r²SCAN+rVV10 predicts that a (01-12)-oriented rhombohedral Ag2Sn2Te3 surface in R-3m, rhombohedral has a surface energy of 0.37 J/m². r²SCAN+rVV10 shifted to the HSE06 gap gives Pa2SeCl8 in C2/m a refractive index at 589 nm (at 24° from a) of 1.92, a refractive index at 589 nm (along b) of 1.99 and a refractive index at 589 nm (at 18° from c) of 2.37. r2SCAN meta-GGA gives Sr4Zn3In in I4/mmm an interband ε2 (3 eV) of 4.3 and an interband ε2 (5 eV) of 5.0. PBEsol, Reuss's bound at 300 K, on the crystal relaxed again in that predicts that CrVO4-type InVO4 has a bulk modulus of 75 GPa. In experiments on it, the bulk modulus is 69 GPa (CrVO4-type). HSE06 hybrid DFT gives Rb3AuHCl in P21/m a computed least direct gap of 3.27 eV, a computed band gap with spin-orbit coupling of 3.13 eV and a computed least direct gap with spin-orbit coupling of 3.18 eV. r²SCAN with HSE06 band edges gives a N-on-O substitution in rhombohedral SrZr4(AsO4)6 in R-3, rhombohedral (18f (0.01, 0.18, 0.09), growth conditions giving the lowest defect formation energy) a formation energy with Fermi level at valence band top (charge +1) of 2.56 eV, a formation energy with Fermi level at valence band top (charge 0) of 4.13 eV and a formation energy with Fermi level at valence band top (charge -1) of 6.93 eV. r²SCAN+SOC gives holes in Sr3As4 in Fdd2 (remark: The undoped crystal's own electrons and holes change the coefficient by 10 μV/K or more up to 10¹⁸ per cm³ at 600 K and up to 10¹⁹ at 900 K, and the second set's often at heavier doping and lower temperature too. Those values, of which some even have their sign reversed, hang on the gap, and on giving electrons and holes the same relaxation time. r2SCAN usually makes a gap too narrow. HSE06 gives these bands a gap of 1.12 eV) a Seebeck coefficient at 900 K (doping 1e+18 per cm³) of -160 μV/K, a Seebeck coefficient at 900 K (doping 1e+19 per cm³) of 452 μV/K, a Seebeck coefficient at 900 K (doping 1e+20 per cm³) of 348 μV/K and a Seebeck coefficient at 900 K (doping 1e+21 per cm³) of 160 μV/K. HSE06+SOC gives electrons in the conduction band of rhombohedral MgHfF6 in R-3, rhombohedral a Seebeck coefficient at 900 K (doping 1e+18 per cm³) of -861 μV/K and a Seebeck coefficient at 900 K (doping 1e+19 per cm³) of -663 μV/K. HSE06 hybrid DFT predicts that monoclinic LaRuSiO5 in C2/c, monoclinic has a computed least direct gap of 2.10 eV and a density of 5.89 g/cm³. r²SCAN+rVV10 with HSE06 band edges gives interstitial S in cubic Ag3NbS4 in P-43m, cubic (under the most favorable growth conditions for the defect) (remark: further charges may be stable) a formation energy with Fermi level at valence band top (charge 0) of 1.29 eV, a formation energy with Fermi level at valence band top (charge -1) of 3.40 eV and a formation energy with Fermi level at valence band top (charge -2) of 6.20 eV. HSE06 hybrid DFT predicts that an atomically thin sheet of trigonal CrSeBr in P3m1, trigonal (3L) has a net magnetic moment of 1.00 μB per atom. r2SCAN meta-GGA gives tetragonal ZrTaSb in I4/mmm, tetragonal a formation energy of -0.54 eV per atom. r2SCAN meta-GGA gives LaRhTe in F-43m (on the lattice of ScRhTe) a mean distance to the nearest neighbour of 2.718 Å and a mean distance from the La site to its 4 nearest neighbours of 2.718 Å. r2SCAN meta-GGA predicts that monoclinic Ta2Pd6Pt in C2/m, monoclinic has a formation energy of -0.45 eV per atom. DFT (PBEsol) gives cubic Ba2MgSeO6 in Fm-3m, cubic a lowest optical phonon at the zone centre (negative if imaginary) of 134.6 cm⁻¹. r²SCAN+rVV10 predicts that monoclinic C7H6HgI2N2 in P21/c, monoclinic has a mean electron effective mass of 0.95 electron masses. r2SCAN meta-GGA predicts that monoclinic Tl3Ca2OsO6 in C2/m, monoclinic has an energy above hull of 68 meV/atom, a cohesive energy of 4.63 eV/atom, a density of 8.68 g/cm³ and a formation energy with spin-orbit coupling of -1.636 eV/atom. r²SCAN+rVV10 gives LuSc5Au6Sb8 in I-4 a shear modulus of 40 GPa and a Young's modulus of 104 GPa. r2SCAN meta-GGA gives hexagonal Zr10Ga3Bi3 in P-62m, hexagonal a resistivity times mean free path along worst axis of 34.9 ×10⁻¹⁶ Ω m². r²SCAN+rVV10 gives monoclinic Cu2MgSiSeS3 in Cm, monoclinic a net magnetic moment of 0.00 μB per atom. r²SCAN+rVV10 gives cubic La4Te3 in I-43d, cubic a states at Fermi level with spin-orbit coupling of 0.33 per eV per atom. r²SCAN+U predicts that trigonal CaMgCoF6 in P-31c, trigonal has a net magnetic moment of 0.33 μB per atom. r2SCAN meta-GGA gives orthorhombic CoNi5Al6 in Cmmm, orthorhombic an elastic constant (C44) of 139 GPa, an elastic constant (C55) of 138 GPa and an elastic constant (C66) of 47.4 GPa. r2SCAN meta-GGA predicts that ScRuAl2 in P21/m has a colour CIELAB (L*) of 77, a colour CIELAB (a*) of 2, a colour CIELAB (b*) of 1 and a colour CIELAB (C*) of 2. r2SCAN meta-GGA predicts that rhombohedral SrRhF6 in R-3, rhombohedral has an other spins edge below the valence band top of 0.34 eV and an other spins edge above the conduction band bottom of 2.35 eV. HSE12 gives tetragonal RuRhPt4Al6 in I4/mmm, tetragonal a computed band gap of 0.00 eV. r²SCAN+rVV10 predicts that monoclinic Rb2PbCd2Se4 in C2/m, monoclinic has an energy above hull of 7 meV/atom, a cohesive energy of 3.00 eV/atom, a density of 5.52 g/cm³ and a formation energy with spin-orbit coupling of -0.951 eV/atom. OFR2 gives Ti2NbMo5 in C2/m a density of states within about 0.2 eV of the Fermi level of 0.970 states/eV per atom. r2SCAN meta-GGA predicts that tetragonal Sc4IrGa3 in P4/mmm, tetragonal has a formation energy of -0.76 eV per atom. HSE06 hybrid DFT predicts that Nb3SeCl7 in P3m1 has a computed least direct gap of 1.66 eV and a computed band gap with spin-orbit coupling of 1.66 eV. RPA@r²SCAN predicts that trigonal Hf2CN4 in P-3m1, trigonal has a formation energy of -1.12 eV per atom. r²SCAN+rVV10 predicts that rhombohedral CsTl2PBr6 in R3m, rhombohedral has a formation energy of -0.88 eV per atom.